First-principles data

Q: What does DFT (LDA) give for KAuSe (Cmcm) (remark: doubtful: it relaxed to a cell whose proportions differ from the given one's by over 8%)?
A: The formation energy is -0.67 eV atom⁻¹.

Task: estimate the DFT-r2SCAN result for Ga3Cu/amorphous SiO2 (remark: a learned potential made the glass).
Answer: effective workfunction Φ_eff 4.077 eV, electrode work function (WF) after interface cleavage 4.279 eV and unrelaxed interfacial separation energy per unit area 0.038 J m-2

Q: What does HSE06 + SOC give for p-type transport in Lu3NbO7 (#2)?
A: The absolute Seebeck coefficient S(T = 900 K) at doping level N = 1e+18 cm⁻³ is 797 uV/K, the absolute Seebeck coefficient S(T = 900 K) at doping level N = 1e+19 cm⁻³ is 599 uV/K, the absolute Seebeck coefficient S(T = 900 K) at doping level N = 1e+20 cm⁻³ is 401 uV/K and the absolute Seebeck coefficient S(T = 900 K) at doping level N = 1e+21 cm⁻³ is 207 uV/K.

Q: What does G0W0+BSE give for trigonal lithium hexafluorozirconate?
A: The lowest direct exciton binding energy is 3.247 eV, the lowest optically allowed excitonic transition energy is 8.514 eV and the refractive index at λ = 589 nm from the Bethe–Salpeter equation is 1.521.